| crystal | space group | method | result |
|---|---|---|---|
| Pd3P2Se6S2 | P-3m1 | r2SCAN+rVV10 | occupied S 3p band center relative to the valence band maximum -2.26 eV |
| NbBS | R-3m | r2SCAN+rVV10 | cell volume per atom 14.1 Å³/atom |